Calculated properties

Ca substituting for La in cubic lanthanum magnesium sulfide (La2MgS4) in Fd-3m was studied in the study of a defect (r2SCAN, against HSE06's band edges, with one trapped carrier's self-interaction removed), where its defect's formation energy in mid-gap, under the growth that favours it equals 0.64 eV.
Interstitial Na in MgAl2SiN4 in Pmn21 was studied in the study of a defect (r2SCAN, against HSE06's band edges), where its defect's formation energy in mid-gap, under the growth that favours it equals 3.88 eV and its mid-gap cost of interstitial Na from its element equals 3.88 eV.
Within the study of a defect (r2SCAN, against HSE06's band edges), Ni on Cu's site in CuMg2AlS4 in Pmn21 is found to have a defect's formation energy in mid-gap, under the growth that favours it of 0.53 eV.
Within the study of a defect (r2SCAN+rVV10, against HSE06's band edges), P substituting for S in irarsite (AsIrS) in P213 is found to have a defect's formation energy in mid-gap, under the growth that favours it of 0.36 eV.